Computed values

Sr7Pd5 (C2/m) / DFT-r2SCAN / λ⟨ω²⟩ 15.7 meV² / logarithmic moment ω_log of the Eliashberg spectral function at the r2SCAN level, after any spin-orbit correction 6.3 meV